DFT results

crystal; symmetry; system; expt.; method; remark; result
TaW3; Immm, #71; -; -; r2SCAN meta-GGA; -; "shear modulus of elasticity 131 GPa; Young's modulus (Y) 341 GPa"
Sr3Au6Zn3AlGa2; F222; -1.5% biaxial strain in the (010) plane; -; r2SCAN meta-GGA; -; distance from Zn to its farthest first-shell neighbor 2.613 Å
Sc6OsO12; R-3, #148; -; -; r2SCAN meta-GGA; -; magnetization M 0.00 μB/atom
Ag2HgGeTe3S; Cm; -; -; HSE06 with spin–orbit coupling; -; "ratio of electrical conductivity to relaxation time along the highest-conductivity axis at 300 K without doping 5.7e-06 ×10¹⁸ per Ω m s; ratio of electrical conductivity to relaxation time along the highest-conductivity axis at 600 K without doping 0.0079 ×10¹⁸ per Ω m s; ratio of electrical conductivity to relaxation time along the highest-conductivity axis at 900 K without doping 0.13 ×10¹⁸ per Ω m s; σ/τ (no doping, second principal direction, T = 300 K) 4.1e-06 ×10¹⁸ per Ω m s; σ/τ (no doping, second principal direction, T = 600 K) 0.0054 ×10¹⁸ per Ω m s; σ/τ (no doping, second principal direction, T = 900 K) 0.086 ×10¹⁸ per Ω m s"
La3PdGa3Ge2; P-62m; -; -; r2SCAN meta-GGA; -; "imaginary dielectric function ε_2 (interband only) at 0.5 eV 24; imaginary dielectric function ε_2 (interband only) at 0.75 eV 22; imaginary dielectric function ε_2 (interband only) at 1 eV 30; imaginary dielectric function ε_2 (interband only) at 1.25 eV 28; imaginary dielectric function ε_2 (interband only) at 1.5 eV 30; imaginary dielectric function ε_2 (interband only) at 2 eV 28"
marshite (CuI); -; (100)-oriented surface; CuI (F-43m): surface ionisation energy 6 eV (photoemission threshold); r2SCAN meta-GGA; -; surface ionization potential (IP) 5.21 eV
Sc6Ni16Ge7; Fm-3m, #225; -; -; r2SCAN meta-GGA; -; "shear modulus of elasticity 76.3 GPa; Young's modulus (Y) 198 GPa; Poisson coefficient 0.30; crystal density 7.40 g/cc; bulk modulus B 162 GPa; Ranganathan–Ostoja-Starzewski anisotropy index 0.00"
Mn(HSO4)2; P2_1/c, #14; -; -; r2SCAN+U; -; "Mn 3d electron count per atom (filled states) 5.1; occupied Mn 3d band centre relative to the VBM -1.73 eV; H 1s electron count per atom (filled states) 0.4; occupied H 1s band centre relative to the VBM -9.29 eV; S 3p electron count per atom (filled states) 1.3; occupied S 3p band centre relative to the VBM -7.37 eV"
W3NiB3; Cmcm, #63; -; -; r2SCAN meta-GGA; -; formation energy from the elements -0.44 eV per atom
ScHfFeCu; P4mm; -; -; r2SCAN meta-GGA; -; "average Sc Bader charge 1.44 e; average Hf Bader charge 1.26 e; average Fe Bader charge -1.42 e; average Cu Bader charge -1.28 e"
Rb2BeF4; Pnma, #62; -; -; r2SCAN meta-GGA; -; "n-type DOS effective mass 0.51 mₑ; N_C (300 K) 9.1e+18 cm^-3; energy separation between the two lowest conduction bands 1.45 eV; hole effective mass m_p* 22 mₑ; m_dh* 19 mₑ; effective density of states in the valence band at 300 K 2e+21 cm^-3"
AlB5N6; P3m1, #156; +2.25% biaxial (0001) strain at constant perpendicular cell length; -; DD-RSH-CAM; -; calculated band gap 6.02 eV
W2As3; C2/m; (20-1) surface, ending in As over W; -; r2SCAN meta-GGA; -; vacuum work function 5.37 eV
Y3VO6; Cmc2_1, #36; neutral vacant vanadium site (Va_V); -; r2SCAN+U; -; total magnetic moment change ΔM upon vacancy formation -5 μB
CdGa2SnAs4; I-42m, #121; -; -; r2SCAN with spin–orbit coupling; -; "spin-orbit split-off energy 0.32 eV; spin splitting ΔE_VB 0.00 meV; VB spin-splitting coefficient α 0.12 eV Å; conduction-band spin splitting Δ_c 0.00 meV; spin-splitting strength α in the conduction band 0.15 eV Å"
Ca5Pt2Bi; I4/mcm, #140; -; -; r2SCAN meta-GGA; -; "EFG V_zz (Bi) 5.84 ×10²¹ V/m²; (V_xx − V_yy)/V_zz at the Bi site 0.00; absolute value of eQV_zz/h at the bismuth nucleus 59.6 MHz; highest ν_NQR(Bi) 9.93 MHz"
CdZnGeSe4; I-4, #82; +2.4% [100] uniaxial strain, lateral dimensions fixed; -; r2SCAN meta-GGA; -; calculated band gap 1.27 eV
CaIr2Ge2; I4/mmm; -; -; PBEsol with spin–orbit coupling; -; bulk resistivity at room temperature 17.0 μΩ·cm
Rb2KBi; P6_3/mmc, #194; -; -; r2SCAN+rVV10; -; "absolute value of eQV_zz/h at the potassium nucleus 5.07 MHz; highest ν_NQR(K) 2.53 MHz; EFG V_zz (Bi) 6.77 ×10²¹ V/m²; (V_xx − V_yy)/V_zz at the Bi site 0.00; absolute value of eQV_zz/h at the bismuth nucleus 69.0 MHz; highest ν_NQR(Bi) 11.5 MHz"
BeCdSi2P4; I-4; -; -; r2SCAN meta-GGA; -; "Kurtz–Perry effective second-harmonic generation coefficient d_KP 42.9 pm/V; max. d_SHG (all polarizations parallel) 58.6 pm/V; Miller coefficient 0.073 pm/V"
NaCl-type SmBi; -; n-type carriers; -; r2SCAN with spin–orbit coupling; The undoped crystal's own electrons and holes change the coefficient by 10 μV/K or more up to 10²¹ per cm³ at 300 K, up to 10²¹ at 600 K and up to 10²¹ at 900 K, and the second set's often at heavier doping and lower temperature too. Those values hang on the overlap, and on giving electrons and holes the same relaxation time. r2SCAN can close a real gap. In the DFT code and without spin-orbit coupling, HSE06 gives these bands no gap; "Seebeck coefficient (1e+18 cm⁻³ doping, 300 K) -9 uV/K; Seebeck coefficient (1e+19 cm⁻³ doping, 300 K) -9 uV/K; Seebeck coefficient (1e+20 cm⁻³ doping, 300 K) -9 uV/K; Seebeck coefficient (1e+21 cm⁻³ doping, 300 K) -10 uV/K"
ordered Ba0.5Sr0.5In2O4; Pm, #6; -; -; HSE06 hybrid DFT; -; "longitudinal acoustic velocity (polycrystalline average) 5.201 km s⁻¹; S-wave velocity of the polycrystalline material 2.655 km s⁻¹; elastic Debye temperature θ_D 357.6 K"
Ba6RhPtAg; P-31c, #163; -; -; r2SCAN meta-GGA; -; "Ba 5p electron count per atom (filled states) 6.0; centroid of the occupied Ba 5p PDOS (E_F = 0) -14.18 eV; Rh 4d electron count per atom (filled states) 9.1; centroid of the occupied Rh 4d PDOS (E_F = 0) -1.75 eV; Pt 5d electron count per atom (filled states) 9.5; centroid of the occupied Pt 5d PDOS (E_F = 0) -2.99 eV"
ErTmO2Se; P2_1/m, #11; -; -; r2SCAN shifted to the HSE06 gap; -; "refractive index extrapolated to infinite wavelength 2.21; optical permittivity ε_opt 4.90; refractive index at a wavelength of 589 nm 2.29; Δn(λ → ∞) 0.134; birefringence at 589 nm 0.164; Abbe value 21"